DFT-HSE06 gives TaNbO4 (space group Cmmm) a calculated VBM–CBM gap of 0.00 eV.
DFT-r2SCAN predicts that YVN2 (space group P63/mmc) has an yttrium electric field gradient (Vzz) of -5.90 ×10²¹ V/m², a η of the EFG at Y of 0.02, a vanadium electric field gradient (Vzz) of 2.19 ×10²¹ V/m², a η of the EFG at V of 0.94, a V NQCC (absolute value) of 2.75 MHz and a highest V NQR frequency of 0.534 MHz.